Calculated properties

Formula, Space group, Method, Result
Ba3Nb4O12, P4/mmm, DFT-PBEsol, volume of the conventional unit cell (Z = 1) 262.2 Å³
delafossite AgScO2, R-3m, r²SCAN+D3(BJ), volume of the conventional unit cell (hexagonal axes) 163.4 Å³; number of atoms in the cell 12
MgY2HfO6, R-3, DFT-PBEsol, "volume of the conventional unit cell (hexagonal axes, 30 atoms) 372.0 Å³"
10H-ZnS, P63mc, Stillinger-Weber (force field), volume of the conventional unit cell (20 atoms) 395.0 Å³; volume per atom 19.75 Å³
HfTiSi2O8, Immm, MACE-MPA-0+D3(BJ) (machine-learned potential), volume of the conventional unit cell 229.5 Å³; number of formula units Z 2
CsAu3S2, P-3m1, MACE-MPA-0 (machine-learned potential), volume of the conventional unit cell 203.6 Å³; number of formula units Z 1
Cs2TaOF5, I4mm, r²SCAN+D3(BJ)-ATM, volume of the conventional unit cell 383.0 Å³; number of formula units Z 2; volume per atom 21.28 Å³
RbK4CuO2Te, P4/mmm, MACE-MPA-0 (machine-learned potential), volume of the conventional unit cell (9 atoms) 273.3 Å³